Computed values

## Ni3Pd4 (C2/m)
OFR2 results
magnetic moment per formula unit: 3.70 μB

## CaSn2I6 (R-3m)
rev-vdW-DF2 results
magnetic moment per formula unit: 0.00 μB

## Li3Au5S4 (#166)
HSEsol results
magnetic moment per formula unit: 0.00 μB

## KNaSnSi (#15)
DFT-r2SCAN results
magnetic moment per formula unit: 0.00 μB

## V2MoS4Se2 (#187)
DFT-HSE06 results
remark: another spin order may be lower
magnetic moment per formula unit: 2.10 μB

## Sc4TaN5 (#194)
DFT-r2SCAN results
magnetic moment per formula unit: 0.00 μB

## Pb2FeOsO6 (R3)
DFT-HSE06 results
remark: the magnetic order is undecided
magnetic moment per formula unit: 2.0 μB

## Li2TlZn4GaS8 (#111)
r2SCAN+rVV10 results
magnetic moment per formula unit: 0.00 μB